Calculated properties

r2SCAN meta-GGA predicts that Ga6NiMgCa2 [P-3m1, #164] has an average Bader volume of Ca of 14.8 Å³, an average Bader volume of Mg of 7.1 Å³, an average Bader volume of Ni of 15.2 Å³ and an average Bader volume of Ga of 24.1 Å³.